Simulation summary

When CdMgSi2P4 (No. 82) is calculated with DFT (r2SCAN), the Fröhlich polaron coupling constant αe of conduction-band electrons is 0.27, the large-polaron binding energy Ep (electrons) is 13.2 meV, the Fröhlich polaron mass for electrons is 0.413 m_0, the Fröhlich coupling constant for holes is 0.29 and the Eb of the large hole polaron is 14.1 meV.
We ran DFT (r2SCAN) on TiNb3O6 (R-3) and found that its Fröhlich polaron coupling constant αe of conduction-band electrons is 1.61, its large-polaron binding energy Ep (electrons) is 108.8 meV, its Fröhlich coupling constant for holes is 1.77, its Eb of the large hole polaron is 120.2 meV, its high-frequency relative permittivity used in polaron modelling is 9.39 and its total (electronic + ionic) dielectric constant used for polaron modeling is 22.3.